Computed values

| Formula | Symmetry | Theory | Result |
|---|---|---|---|
| Na4TcN3 | Cc | r²SCAN | energy spacing of the two uppermost valence bands 0.46 eV |
| SrLa7Cu3ZnO16 | P1 | r²SCAN | minimum Cu–O interatomic distance 1.88 Å; minimum Zn–O interatomic distance 1.95 Å; minimum La–O interatomic distance 2.31 Å; minimum Sr–O interatomic distance 2.44 Å |